Calculated properties

delafossite TaAgN$_2$ (R-3m) by HSE06+D3 => unit cell volume (hexagonal axes, 12 atoms) 156.7 Å³
InBa$_2$Li$_4$Sb$_3$ (P-4m2) by r2SCAN+rVV10 => unit cell volume 264.3 Å³, number of formula units Z 1, volume per atom 26.43 Å³
Ag$_2$MgGeSe$_4$ (C2) by DFT-r2SCAN => unit cell volume (16 atoms) 412.6 Å³
Pu$_2$BaK$_3$O$_9$ (Cm) by DFT-r2SCAN => unit cell volume 512.1 Å³, number of formula units Z 2
Si$_3$C$_2$Ge (Imm2) by PET-OMAD-S (machine-learned potential) => unit cell volume (12 atoms) 156.9 Å³
ZrWAg (P4/nmm) by PET-OMat-S (machine-learned potential) => unit cell volume (Z = 2) 114.1 Å³, volume per atom 19.01 Å³
NbRbOBr$_4$ (C2) by r2SCAN+rVV10 => unit cell volume 393.0 Å³, number of atoms in the cell 14
GaSc$_2$As (Cmcm) by DFT-r2SCAN => unit cell volume (Z = 4) 326.1 Å³, volume per atom 20.38 Å³